Calculated properties

ZrFe5 in P6/mmm
functional: DFT (r2SCAN)
average Bader volume per Zr atom: 14.7 Å³
average Bader volume per Fe atom: 13.7 Å³

monoclinic Sc<sub>3</sub>MgHf in P2<sub>1</sub>/m
functional: DFT (r2SCAN)
average Bader volume per Sc atom: 20.0 Å³
average Bader volume per Mg atom: 13.7 Å³
average Bader volume per Hf atom: 44.8 Å³